Compound  Symmetry  Theory  DOS at E$_F$ [per eV per atom]
NiAu$_2$ScO$_6$  C2/c, monoclinic  r²SCAN+U  0.29
Hf$_4$VIr$_3$  I4/mmm, tetragonal  r²SCAN  0.60
Hf3N  P6322  r²SCAN  0.24
La2RhB10  Pbam  r²SCAN  0.18
EuCo2Si2  I4/mmm  r²SCAN  0.68
Sc$_2$MgIr$_4$Ga  P4/mmm, tetragonal  r²SCAN  0.31
YZr$_2$Ni$_9$  P4/mmm, tetragonal  r²SCAN  0.25
Sc$_2$Pt$_2$Ga$_3$Si  Cm, monoclinic  r²SCAN  0.24
SrAu$_3$  Pmmm, orthorhombic  r²SCAN  0.24
Zr$_3$SnN  Cmcm, orthorhombic  r²SCAN  0.39
La3Rh8Pd  R-3m  r²SCAN  0.86
W2Rh5Pt  Amm2  r²SCAN  0.78
Mg$_5$ZrIr$_6$  Cmmm, orthorhombic  r²SCAN  0.37
Ir$_3$Sn$_7$  Im$\bar{3}$m, cubic  r²SCAN  0.090
NiMnSe$_4$  P2/m, monoclinic  r²SCAN+rVV10  0.33
Hf$_5$CoSn$_3$  P6$_3$/mcm, hexagonal  r²SCAN  0.67
Sc$_6$Co$_2$Ag  Immm, orthorhombic  r²SCAN  1.07
YFeNiGe$_2$  I$\bar{4}$m2, tetragonal  r²SCAN  0.61
La$_2$Ag$_3$Au$_4$  Fmmm, orthorhombic  r²SCAN  0.56
ScTi$_2$Co$_9$  R$\bar{3}$m, rhombohedral  r²SCAN  0.97
AgZn$_3$Ga$_4$  C2/m, monoclinic  r²SCAN  0.28
Hf$_4$SnC$_2$Sb  P$\bar{6}$m2, hexagonal  r²SCAN  0.45
RuIr$_2$Zn  P4/mmm, tetragonal  r²SCAN  0.63
Yb$_4$Os$_7$Ge$_6$  Im$\bar{3}$m, cubic  r²SCAN  0.77